When CaIrIn (P-62m) is calculated with r2SCAN, the mean Bader charge (Ca) is 1.36 e, the mean Bader charge (Ir) is -1.65 e and the mean Bader charge (In) is 0.29 e.
We ran r2SCAN on B4 Mg1 O7 (No. 63) and found that its mean Bader basin volume (Mg) is 4.9 Å³, its mean Bader basin volume (B) is 1.2 Å³ and its mean Bader basin volume (O) is 11.6 Å³.